Electrons in CaCrO4 [I41/amd] was studied in r²SCAN with spin–orbit coupling, where its maximum power factor per unit relaxation time (PF/τ) at 300 K equals 4.7 ×10¹⁰ W/(m K² s), its maximum power factor per unit relaxation time (PF/τ) at 600 K equals 12 ×10¹⁰ W/(m K² s) and its maximum power factor per unit relaxation time (PF/τ) at 900 K equals 19 ×10¹⁰ W/(m K² s).